Simulation summary

## EuMnOsP$_{2}$ [I$\bar{4}$m2]
r2SCAN results
plasma frequency ω$_{p}$: 2.67 eV
square root of the mean-square Fermi velocity: 2.99 ×10⁵ m/s
resistivity–mean free path product (ρλ): 22.7 ×10⁻¹⁶ Ω m²
ω$_{p}$,min: 1.83 eV
maximum Drude plasma frequency: 3.00 eV
ρ × λ (best axis): 18.6 ×10⁻¹⁶ Ω m²